Simulation summary

When Cu2BaCs2H6 (space group C2/m) is calculated with r²SCAN shifted to the HSE06 gap, the RI at 589 nm (47° from the c axis) is 1.98, the index of refraction at 24° to the a-axis for a wavelength of 589 nm is 2.03 and the index of refraction for b-polarized light (589 nm) is 2.06. When K migration by the interstitial mechanism in Al2O3 (space group C2/m) (θ-phase, charge +1) is calculated with hybrid DFT (HSE06), the migration barrier E_m in the [0 1 0] direction is 0.78 eV. When ZrHf3N4 (space group Pm-3m) is calculated with DFT (r2SCAN), the D(E) averaged from about 0.2 eV below to about 0.2 eV above E_F is 0.302 states/eV per atom. When Mn7NaO12 (space group Im-3) is calculated with r²SCAN+U, the real permittivity ε′ at 633 nm is 4.3 and the imaginary part of the dielectric function at 633 nm is 3.8. We ran DFT (r2SCAN) on Al3Cu2NiZrY2 (space group Amm2) and found that its resistivity–mean free path product along the worst axis is 22.3 ×10⁻¹⁶ Ω m². When Bi5AuBa2 (space group I4mm) is calculated with r²SCAN+rVV10, the lightness in the CIE L*a*b* color space is 81, the CIE a* is 2, the yellowness (b*) is 4 and the CIELAB chroma is 4. When Ca2Ba2As2O (space group I4/mmm) is calculated with hybrid DFT (HSE06), the calculated minimum vertical gap between the valence and conduction bands is 1.12 eV. We ran DFT (r2SCAN) on Au4CuMg2Ca (space group R-3m) and found that its magnitude of the Mg quadrupole coupling constant is 7.03 MHz, its highest Mg NQR frequency is 2.11 MHz, its main component V_zz of the EFG tensor at Cu is -0.28 ×10²¹ V/m², its EFG asymmetry parameter η at the Cu site is 0.00, its magnitude of the Cu quadrupole coupling constant is 1.46 MHz and its highest Cu NQR frequency is 0.732 MHz. We ran DFT (r2SCAN) on Pt3Pd2Mg2 (space group C2/m) and found that its average interband ε₂ between 800 and 2500 nm is 50. We ran optPBE-vdW on the neutral nitrogen interstitial (N_i) in Ni3Pd3Ge2Si (space group P31m) (27-atom host supercell, chemical potentials taken from the elemental phases) (remark: doubtful: it includes the strain energy of another functional's geometry) and found that its defect formation energy is 3.52 eV. When SnLa6Sb (space group P4/mmm) is calculated with DFT (r2SCAN), the enthalpy of formation is -0.64 eV atom⁻¹. We ran r²SCAN+rVV10 on Ba2Sr2Pt (space group C2/m) and found that its density of states at the Fermi level is 0.60 per eV per atom. When Ti2Ni3Ge (space group P63/mmc) is calculated with DFT (r2SCAN), the mean energy for a set of vacant lattice sites is 1.71 eV. We ran DFT (r2SCAN) on Ta2Sr2O7 (space group Cmcm) and found that its ⟨q_Bader⟩(Sr) is 1.66 e, its ⟨q_Bader⟩(Ta) is 3.00 e and its ⟨q_Bader⟩(O) is -1.33 e. When PdCs2TeS (space group Imm2) is calculated with r²SCAN+rVV10, the density of states effective mass for electrons is 3.3 m0, the effective density of states at the conduction band edge at 300 K is 1.5e+20 cm^-3, the splitting between the lowest and second-lowest conduction bands is 1.84 eV, the effective mass of holes is 1.3 m0, the effective hole mass for density of states calculations is 1.7 m0 and the effective density of states at the valence band edge at 300 K is 5.6e+19 cm^-3. We ran r²SCAN + SOC on holes in Sr2Hf7O16 (space group R-3) and found that its Seebeck coefficient at 900 K and a carrier concentration of 1e+18 cm⁻³ is 788 μV/K, its Seebeck coefficient at 900 K and a carrier concentration of 1e+19 cm⁻³ is 590 μV/K, its Seebeck coefficient at 900 K and a carrier concentration of 1e+20 cm⁻³ is 392 μV/K and its Seebeck coefficient at 900 K and a carrier concentration of 1e+21 cm⁻³ is 200 μV/K. We ran DFT (r2SCAN) on In3Pd2Ti3 (space group P-62m) and found that its ⟨V_Bader⟩(Ti) is 11.6 Å^3, its ⟨V_Bader⟩(Pd) is 21.3 Å^3 and its ⟨V_Bader⟩(In) is 22.6 Å^3. We ran r²SCAN + SOC on p-type transport in Al2SrSi2O8 (space group P-3c1) and found that its Seebeck coefficient at 900 K and a carrier concentration of 1e+18 cm⁻³ is 807 μV/K, its Seebeck coefficient at 900 K and a carrier concentration of 1e+19 cm⁻³ is 609 μV/K, its Seebeck coefficient at 900 K and a carrier concentration of 1e+20 cm⁻³ is 410 μV/K and its Seebeck coefficient at 900 K and a carrier concentration of 1e+21 cm⁻³ is 214 μV/K. When AgLa3 (space group P4/mmm) (cell parameters taken from La3Cu) is calculated with DFT-PBEsol, the bulk resistivity × MFP, basal plane is 8.948 10⁻¹⁶ Ω m² and the ρλ product along [001] is 12.14 10⁻¹⁶ Ω m². We ran r²SCAN+rVV10 on YTmRb2Te4 (space group P2/m) and found that its effective mass of electrons is 0.52 m0. We ran phonons alone in PBEsol, with the spins held in order, at 300 K on MnAl3 (space group I4/mmm) and found that its electron mean free path due to electron-phonon scattering at 300 K is 6.9 nm and its phonon-limited electrical resistivity at 300 K is 31.56 uOhm cm. In the lab, MnAl3 (phase not stated) shows a resistivity of 500 μΩ cm. We ran r²SCAN+rVV10 and r²SCAN on SnSO4 (space group Pnma) and found that its frequency of the most intense IR-active phonon is 1025 1/cm, its integrated intensity of the strongest infrared absorption band is 1458 km/mol, its total IR intensity is 4828 km/mol and its highest longitudinal-optic (LO) polar mode frequency is 1245 1/cm. We ran DFT (r2SCAN) on Al2In2P3As (space group Pmm2) and found that its a-axis lattice constant is 4.046 Å, its lattice parameter b is 4.059 Å, its c-axis length is 11.50 Å, its mass per unit volume is 3.969 g cm⁻³ and its mean nearest-neighbor separation is 2.459 Å. When RbAgN2O6 (space group P2_1/c) is calculated with DFT (r2SCAN), the shear elastic modulus is 10.1 GPa, the Young's modulus is 26.7 GPa, the Poisson coefficient is 0.32, the mass per unit volume is 3.62 g cm⁻³, the bulk modulus B is 23.6 GPa and the universal anisotropy index (5G_V/G_R + K_V/K_R − 6) is 0.49.